Computed values

At the r²SCAN level, In₃IrZr₁₂ (P4/mmm) shows an unscreened intraband plasma energy of 2.53 eV, a minimum unscreened plasma energy over polarizations of 2.18 eV, a lowest plasmon energy ħω_pl of 15.71 eV, a LSPR quality factor −ε′/ε″ (λ = 633 nm) of 0.25, a solar absorptance α_s (opaque) of 37 % and a visible light transmission (VLT) through a 10 nm film of 22 %.
According to r²SCAN, HfCo2Zn (Fm-3m) has an unscreened intraband plasma energy of 3.40 eV, a lowest plasmon energy ħω_pl of 16.20 eV, a solar absorptance α_s (opaque) of 44 %, a visible light transmission (VLT) through a 10 nm film of 23 % and an interband ε_2 averaged over 800–2500 nm of 33.